Simulation summary

- CoNiPt2 (P-1, #2): PBEsol+DMFT Sommerfeld coefficient γ 71.24 mJ/(mol K²)
- V3Cr3Ge2 (R32, #155): PBEsol+DMFT Sommerfeld coefficient γ 12.240 mJ/(mol K²)
- NiAl6 (R-3, #148): PBEsol+DMFT Sommerfeld coefficient γ 6.671 mJ/(mol K²)
- Ti3ZnCo2 (P4/mmm): PBEsol+DMFT Sommerfeld coefficient γ 20.166 mJ/(mol K²)
- RuCo2 (Immm): PBEsol+DMFT Sommerfeld coefficient γ 11.739 mJ/(mol K²)
- Ni2C (I4/mcm): PBEsol+DMFT Sommerfeld coefficient γ 2.160 mJ/(mol K²)
- Zr3NiO (Cmcm, #63), (010) in-plane biaxial strain of +1.5%: PBEsol+DMFT Sommerfeld coefficient γ 9.140 mJ/(mol K²)
- Ti2CO (R3m): PBEsol+DMFT Sommerfeld coefficient γ 2.576 mJ/(mol K²)
- B27 titanium monosilicide (TiSi): PBEsol+DMFT Sommerfeld coefficient γ 1.342 mJ/(mol K²)
- AlVGe (P4/nmm, #129): PBEsol+DMFT Sommerfeld coefficient γ 5.448 mJ/(mol K²)
- TiCo5 (F-43m, #216): PBEsol+DMFT Sommerfeld coefficient γ 76.80 mJ/(mol K²)
- Rh2NiCu4 (I4/mmm, #139), in the unit cell of Rh2NiZn4: PBEsol+DMFT Sommerfeld coefficient γ 40.439 mJ/(mol K²)
- Zr4Ir2Co (R-3m, #166), at p = 16 GPa: PBEsol+DMFT Sommerfeld coefficient γ 20.349 mJ/(mol K²)
- Nb3CrC4 (Pm-3m), -2% biaxial strain in the (001) plane: PBEsol+DMFT Sommerfeld coefficient γ 27.680 mJ/(mol K²)
- Fe3B (I-42m), -2.4% biaxial strain in the (100) plane: PBEsol+DMFT Sommerfeld coefficient γ 38.840 mJ/(mol K²)
- Nb2WTiO8 (Cmmm, #65), (100) surface plane, 3.4 Å slab: PBEsol+DMFT Sommerfeld coefficient γ 41.77 mJ/(mol K²)
- Zr2Nb3Fe (R-3m, #166): PBEsol+DMFT Sommerfeld coefficient γ 13.428 mJ/(mol K²)
- Cr2Rh5Pt (I4/mmm, #139): PBEsol+DMFT Sommerfeld coefficient γ 75.504 mJ/(mol K²)
- WMo2O8 (P-3m1, #164): PBEsol+DMFT Sommerfeld coefficient γ 7.84 mJ/(mol K²)
- BaSrRh2O6 (P3m1, #156), (0001) in-plane biaxial strain of +3.6%: PBEsol+DMFT Sommerfeld coefficient γ 22.01 mJ/(mol K²)
- Ba2Pb2TaNb3O12 (I4mm): PBEsol+DMFT Sommerfeld coefficient γ 21.54 mJ/(mol K²)
- Pd2NiGe4 (C2/m): PBEsol+DMFT Sommerfeld coefficient γ 6.811 mJ/(mol K²)
- Co2NiCu2 (I4mm, #107), (110) surface plane, 3.5 Å slab: PBEsol+DMFT Sommerfeld coefficient γ 142.25 mJ/(mol K²)
- Y6MnAs2 (P-62m, #189), (10-10) surface plane, 13.5 Å slab: PBEsol+DMFT Sommerfeld coefficient γ 36.522 mJ/(mol K²)
- FeB (Pnma): PBEsol+DMFT Sommerfeld coefficient γ 22.22 mJ/(mol K²); vs expt.: Sommerfeld coefficient = 10.33 mJ/(mol K²)
- Ti5ZnGa2 (I4/mmm, #139): PBEsol+DMFT Sommerfeld coefficient γ 25.160 mJ/(mol K²)
- Ru2Cu (I4/mmm, #139): PBEsol+DMFT Sommerfeld coefficient γ 6.024 mJ/(mol K²)
- In3TiSn2O6 (C2/m, #12): PBEsol+DMFT Sommerfeld coefficient γ 8.02 mJ/(mol K²)
- Sr4MoWO8 (Cmmm, #65): PBEsol+DMFT Sommerfeld coefficient γ 44.07 mJ/(mol K²)
- BaSrNiSbO6 (F-43m): PBEsol+DMFT Sommerfeld coefficient γ 10.48 mJ/(mol K²)
- ZrTiAs2 (P-3m1, #164): PBEsol+DMFT Sommerfeld coefficient γ 6.460 mJ/(mol K²)
- Cr3N2, slab model of the (0001) surface, approx. thickness 7 Å, O instead of the outermost N: PBEsol+DMFT Sommerfeld coefficient γ 24.790 mJ/(mol K²)